First-principles data

[r2SCAN+rVV10] rhombohedral LiRhO₂ (10-14)/monoclinic Ga₂O₃ (100): work per unit area to separate the interface into two free surfaces = 2.51 J m-2, shortest interatomic distance across the interface = 1.98 Å, potential step due to the interface dipole = -0.316 eV
[r2SCAN+rVV10] In (101) on TaN-terminated Ta₂N (11−21): reversible work per unit area to separate the interface into two free surfaces = 2.32 J m-2, work of adhesion W_ad (at most 2γ_metal) = 1.03 J m-2, wetting angle = 0 °, interfacial spacing d = 2.29 Å
[r2SCAN+rVV10] cubic TiC (100)/body-centered tetragonal In (110): work per unit area to separate the interface into two free surfaces = 1.24 J m-2, shortest interatomic distance across the interface = 2.35 Å, junction contact potential = 0.456 eV
[r2SCAN+rVV10] cubic LuRh₂ (111)/grossite CaAl₄O₇ (100) (remark: this method failed a lab check: work of separation): work per unit area to separate the interface into two free surfaces = 1.98 J m-2
[r2SCAN+rVV10] P63/mmc AuSn(10-11) on Fm-3m ZrN(100): work per unit area to separate the interface into two free surfaces = 1.72 J m-2, shortest interatomic distance across the interface = 2.27 Å, junction contact potential = 2.51 eV
[r2SCAN+rVV10] cubic Fe (100)/cubic RbMnF₃ (100) (remark: this method failed a lab check: work of separation): work per unit area to separate the interface into two free surfaces = 1.49 J m-2
[r2SCAN+rVV10] TiO₂ (100) [P4₂/mnm]/cubic ZnS (110): work per unit area to separate the interface into two free surfaces = 0.35 J m-2, shortest interatomic distance across the interface = 2.06 Å, potential step due to the interface dipole = -0.36 eV
[r2SCAN+rVV10] Pnma NiGe(101) on P-3m1 ZrTe2(0001): work per unit area to separate the interface into two free surfaces = 0.974 J m-2, shortest interatomic distance across the interface = 2.57 Å, junction contact potential = -0.282 eV
[r2SCAN+rVV10] Co (0001) on AlN (10−10) (remark: this method failed its lab check): reversible work per unit area to separate the interface into two free surfaces = 2.34 J m-2, work of adhesion W_ad (at most 2γ_metal) = 2.34 J m-2, wetting angle = 95 °
[r2SCAN+rVV10] I4/mcm Hf2Ge(211) on R-3m Bi(01-12): work per unit area to separate the interface into two free surfaces = 1.72 J m-2, shortest interatomic distance across the interface = 2.75 Å, junction contact potential = 0.207 eV
[r2SCAN+rVV10] monoclinic Ga₂O₃ (100)/tetragonal LuPO₄ (110): work per unit area to separate the interface into two free surfaces = 0.831 J m-2, shortest interatomic distance across the interface = 2.01 Å, potential step due to the interface dipole = -0.424 eV
[r2SCAN+rVV10] cubic CaO (100)/rock-salt NaH (100), fit 2: work per unit area to separate the interface into two free surfaces = 0.263 J m-2, shortest interatomic distance across the interface = 2.61 Å, potential step due to the interface dipole = 0.194 eV